Within r2SCAN meta-GGA, RbNdO2 (space group R-3m) is found to have a root mean square atomic displacement (Rb, ∥ c, 298 K) of 0.106 angstrom, an rms thermal displacement of Rb atoms normal to the c axis at 298 K of 0.121 angstrom, a root mean square atomic displacement (Nd, ∥ c, 298 K) of 0.086 angstrom, an rms thermal displacement of Nd atoms normal to the c axis at 298 K of 0.066 angstrom, a root mean square atomic displacement (O, ∥ c, 298 K) of 0.092 angstrom and an rms thermal displacement of O atoms normal to the c axis at 298 K of 0.085 angstrom.

Ni3TeO8 (space group P2) was studied in r²SCAN+U, where its ρλ along the worst axis equals 603 ×10⁻¹⁶ Ω m² and its spin polarisation of the current equals 100 %.

MnNbVO₆ (space group Cm) was studied in r²SCAN+U, where its DOS effective mass md* of the conduction band equals 11 m_0, its effective density of states for electrons at T = 300 K equals 9.5e+20 per cm³, its CB1–CB2 separation within the CBM spin channel equals 0.15 eV, its valence-band hole effective mass equals 3.7 m_0, its density of states effective mass of holes equals 4.5 m_0 and its effective density of states for holes at T = 300 K equals 2.4e+20 per cm³.

Within r2SCAN meta-GGA, Pd₄Ag₃Bi (space group I4/mmm) is found to have a Pd–Ag nearest-neighbor distance of 2.77 angstrom and a Pd–Bi nearest-neighbor distance of 2.82 angstrom.

Within DFT (PBEsol), LiCuAs(111) surface (space group F4̄3m) is found to have a surface energy σ of 0.85 J m⁻².

Within r2SCAN meta-GGA, Ti5Rh3 (space group P4/mmm) is found to have a partial DOS of Ti 3d states at EF per eV and Ti atom of 0.62 and a partial DOS of Rh 4d states at EF per eV and Rh atom of 0.54.

Within r²SCAN+rVV10 with HSE06 band edges, a nitrogen substitutional on oxygen (N_O) in V₂O₅ (space group Pnma) (4c (0.07, 0.25, 0.54)) (remark: further charges may be stable) is found to have an E_ZPL (hole capture, initial charge -1) of 2.15 eV, a structural relaxation energy after a defect of charge -1 captures a hole of 0.78 eV, a ⟨ħω⟩ (h⁺ capture, initial q = -1) of 64 meV, a S (Huang–Rhys, lower bound) for h⁺ capture at q = -1 of 12.3, a classical barrier for nonradiative hole capture in charge state -1 of 0.60 eV and an emission maximum assuming radiative hole capture by a center of charge -1 of 1.37 eV.

Rb₂SiSb₂ (space group Ibam) was studied in DFT (PBEsol) (remark: doubtful), where its average high-frequency dielectric constant equals 7.992 and its polarization-averaged long-wavelength refractive index equals 2.827.